First-principles data

At the DFT-r2SCAN level, tetragonal CuRh₄Ni₄ [I4/mmm] shows a real part of the dielectric function at 633 nm of -19 and an imaginary part of the dielectric function at 633 nm of 29. At the DFT-r2SCAN level, tetragonal Ga₃Zn₄CuSr₂ [P4̄m2] shows a real part of the dielectric function at 633 nm of -5.0 and an imaginary part of the dielectric function at 633 nm of 18. At the DFT-r2SCAN level, tetragonal Sc₅CuSe₄ [I4/m] shows a real part of the dielectric function at 633 nm of -0.48 and an imaginary part of the dielectric function at 633 nm of 9.1. According to DFT-r2SCAN, tetragonal InZn₃Sr [I4mm] has a real part of the dielectric function at 633 nm of -8.5 and an imaginary part of the dielectric function at 633 nm of 20. At the DFT-r2SCAN level, orthorhombic AlCuZr [Imma] shows a real part of the dielectric function at 633 nm of -4.3 and an imaginary part of the dielectric function at 633 nm of 18. At the DFT-r2SCAN level, hexagonal Al₃Sc₅La [P6₃/mcm] shows a real part of the dielectric function at 633 nm of -0.77 and an imaginary part of the dielectric function at 633 nm of 16. At the DFT-r2SCAN level, hexagonal Ga₃Pd₂RuSc₃ [P6̄2m] shows a real part of the dielectric function at 633 nm of 6.3 and an imaginary part of the dielectric function at 633 nm of 16. According to DFT-r2SCAN, tetragonal Pt₄YSr₂Ge₃ [P4̄m2] has a real part of the dielectric function at 633 nm of -1.8 and an imaginary part of the dielectric function at 633 nm of 9.9. According to DFT-r2SCAN, Ti3Rh2Pd3 [P-62m] has a real part of the dielectric function at 633 nm of 3.7 and an imaginary part of the dielectric function at 633 nm of 21. According to DFT-r2SCAN, tetragonal NiVTi₂ [P4/mmm] has a real part of the dielectric function at 633 nm of -3.7 and an imaginary part of the dielectric function at 633 nm of 19. At the DFT-r2SCAN level, rhombohedral Sn₅In₂ [R3̄m] shows a real part of the dielectric function at 633 nm of -37 and an imaginary part of the dielectric function at 633 nm of 25. According to DFT-r2SCAN, tetragonal BiSn₂Pt₉ [P4/mmm] has a real part of the dielectric function at 633 nm of 16 and an imaginary part of the dielectric function at 633 nm of 45. At the DFT-r2SCAN level, orthorhombic Rh₄Sc₄Y₃ [Immm] shows a real part of the dielectric function at 633 nm of 1.2 and an imaginary part of the dielectric function at 633 nm of 15. According to DFT-r2SCAN, tetragonal GaIr₂BaSi [P4/nmm] has a real part of the dielectric function at 633 nm of 2.7 and an imaginary part of the dielectric function at 633 nm of 17. At the DFT-r2SCAN level, V6MoAl [Amm2] shows a real part of the dielectric function at 633 nm of -2.8 and an imaginary part of the dielectric function at 633 nm of 26. According to DFT-r2SCAN, tetragonal AlMn₄Ti₅ [P4/mmm] has a real part of the dielectric function at 633 nm of 7.5 and an imaginary part of the dielectric function at 633 nm of 26.